First-principles data

- monoclinic Br2Cl4KPbRbSn (P2_1/m): r2SCAN+rVV10 net moment per formula unit 0.00 μB
- orthorhombic Hf2LaN10Ta2Y3 (Amm2): DFT-r2SCAN net moment per formula unit 0.00 μB
- K2PbS2 (P-3m1): r2SCAN+rVV10 net moment per formula unit 0.00 μB
- DyY2Si6 (R-3m): WC (remark: doubtful: the run may have ended in a false, metastable or unconverged electronic or spin state) net moment per formula unit 0.00 μB
- rhombohedral CoCuMn3Zr (R3m): DFT-PBEsol (remark: another spin order may be lower) net moment per formula unit 1.38 μB
- rhombohedral La2NiO6Ti (R-3): DFT-HSE06 (remark: not the ground state) net moment per formula unit 2.0 μB
- orthorhombic GaSiTa3 (Cmmm): DFT-r2SCAN net moment per formula unit 0.00 μB
- LaCrOS2 (Pnma): DFT-r2SCAN net moment per formula unit 3.0 μB
- trigonal AgCl6MnSc (P-31c): r2SCAN+U net moment per formula unit 0.00 μB
- tetragonal FePb2 (P4_2/mnm): AM05+SOC (remark: not the ground state) net moment per formula unit 1.56 μB
- rhombohedral BBeEuF7 (R3m): DFT-r2SCAN (remark: the magnetic order is undecided) net moment per formula unit 7.0 μB
- Ni2CrF6 (P42/mnm): r2SCAN+U net moment per formula unit 0.00 μB
- PtGeI6 (R3): rev-vdW-DF2 net moment per formula unit 0.00 μB
- tetragonal NiSiTh (I4_1md): DFT-r2SCAN net moment per formula unit 0.00 μB
- tetragonal CuH2Pd4 (I4/m): DFT-r2SCAN net moment per formula unit 0.00 μB
- orthorhombic FeNiPt2 (Pmmm): DFT-PBE net moment per formula unit 4.09 μB
- trigonal InMgN (P-3m1): r2SCAN+rVV10 net moment per formula unit 0.00 μB
- orthorhombic ClCsF (Pbam): r2SCAN+rVV10 net moment per formula unit 0.00 μB
- triclinic CoO6SnW (P-1): r2SCAN+U+rVV10 net moment per formula unit 0.00 μB
- Zn2Ga9AlSiAs2Te11Se2 (P1): r2SCAN+rVV10 net moment per formula unit 0.00 μB
- triclinic Cr2O4Pd (P-1): DFT-r2SCAN net moment per formula unit 0.00 μB
- Na4Ag6Hg2S7 (Fmm2): DFT-r2SCAN net moment per formula unit 0.00 μB
- cubic Ni4O8SiTi (F-43m): DFT-HSE06 (remark: another spin order may be lower) net moment per formula unit 8.00 μB
- rosiaite-type O6PbSb2: DFT-r2SCAN net moment per formula unit 0.00 μB